Compound & Space group & Case & Method & Remark & Result \\
\hline
patronite VS4 & C2/c & - & r2SCAN+rVV10 & - & vibrational entropy (50 K) 12.5 J/(mol K); vibrational entropy (100 K) 37.0 J/(mol K); vibrational entropy (200 K) 86.5 J/(mol K); vibrational entropy (298 K) 126.0 J/(mol K); vibrational entropy (600 K) 205.5 J/(mol K); vibrational entropy (1000 K) 267.5 J/(mol K) \\
MnPSe$_3$ & #148 & - & r2SCAN+rVV10 & - & vibrational entropy (50 K) 22.5 J/(mol K); vibrational entropy (100 K) 64.5 J/(mol K); vibrational entropy (200 K) 128.5 J/(mol K); vibrational entropy (298 K) 172.5 J/(mol K); vibrational entropy (600 K) 255.5 J/(mol K); vibrational entropy (1000 K) 318.0 J/(mol K) \\
CaMnC & P4/nmm & - & r2SCAN+rVV10 & - & energy above hull 44 meV/atom; cohesive energy 4.58 eV/atom; states at Fermi level 0.25 per eV per atom; unenhanced Sommerfeld coefficient 1.77 mJ/(mol K²); density 3.66 g/cm³ \\
Hf$_2$TaNbS$_8$ & #156 & - & PBEsol+DMFT & - & electronic heat capacity coefficient γ 12.40 mJ/(mol K²) \\
Y$_7$GeS$_5$ & #63 & - & r²SCAN & - & energy above hull 20 meV/atom; cohesive energy 5.59 eV/atom; states at Fermi level 0.48 per eV per atom; unenhanced Sommerfeld coefficient 14.7 mJ/(mol K²); density 4.86 g/cm³ \\
TiCoBi & #216 & - & PBEsol & - & lowest optical phonon at the zone centre (negative if imaginary) 206.9 cm⁻¹; mean electronic relative permittivity 22.16; mean linear thermal expansion coefficient at 300 K 8.937 10⁻⁶/K; mean Grüneisen parameter at 300 K 1.686; heat capacity at constant pressure at 300 K 70.50 J/(mol K); entropy at 298.15 K 94.29 J/(mol K) \\
Ba$_2$PtBi$_3$ & #69 & - & r2SCAN+rVV10 & - & energy above hull 98 meV/atom; cohesive energy 3.81 eV/atom; states at Fermi level 0.51 per eV per atom; unenhanced Sommerfeld coefficient 7.20 mJ/(mol K²); density 8.58 g/cm³; formation energy with spin-orbit coupling -0.757 eV/atom \\
Ba4SrAl5Ge & P-6m2 & - & r²SCAN & - & energy above hull 13 meV/atom; cohesive energy 3.27 eV/atom; states at Fermi level 0.25 per eV per atom; unenhanced Sommerfeld coefficient 6.4 mJ/(mol K²); density 4.16 g/cm³ \\
Nb2CuCS2 & P3m1 & - & PBEsol+DMFT & - & electronic heat capacity coefficient γ 3.984 mJ/(mol K²) \\
LaMg$_2$SnSi & #107 & - & r²SCAN & - & energy above hull 56 meV/atom; cohesive energy 3.56 eV/atom; states at Fermi level 0.49 per eV per atom; unenhanced Sommerfeld coefficient 5.70 mJ/(mol K²); density 4.60 g/cm³; formation energy with spin-orbit coupling -0.503 eV/atom \\
LaMgNiAl & #38 & - & r²SCAN & - & energy above hull 34 meV/atom; cohesive energy 3.87 eV/atom; states at Fermi level 0.43 per eV per atom; unenhanced Sommerfeld coefficient 4.08 mJ/(mol K²); density 5.05 g/cm³ \\
LaPdSn & P-62m & - & r²SCAN & - & vibrational entropy (50 K) 20.1 J/(mol K); vibrational entropy (100 K) 55.8 J/(mol K); vibrational entropy (200 K) 102.6 J/(mol K); vibrational entropy (298 K) 131.4 J/(mol K); vibrational entropy (600 K) 183.0 J/(mol K); vibrational entropy (1000 K) 221.1 J/(mol K) \\
amorphous aluminum titanium zirconium hafnium oxide (Ti/(Al+Ti+Zr+Hf) = 0.27, Zr/(Al+Ti+Zr+Hf) = 0.25, Hf/(Al+Ti+Zr+Hf) = 0.19) & - & - & r2SCAN+rVV10 & a learned potential made the glass & vibrational entropy at 300 K 2.04 k_B per atom; zero-point energy 76.3 meV/atom \\
V$_2$GaC & #194 & +2% biaxial strain parallel to (0001) & PBEsol+DMFT & - & electronic heat capacity coefficient γ 6.508 mJ/(mol K²) \\
CsCl-type RhGa & - & - & r²SCAN & - & energy above hull 0.0 meV/atom; cohesive energy 4.87 eV/atom; states at Fermi level 0.30 per eV per atom; unenhanced Sommerfeld coefficient 1.40 mJ/(mol K²); density 10.59 g/cm³ \\
Ni$_{6}$Rh$_{6}$Ir$_{2}$WMo & I$\bar{4}$2m, no. 121 & - & PBEsol+DMFT & - & electronic heat capacity coefficient γ 93.70 mJ/(mol K²) \\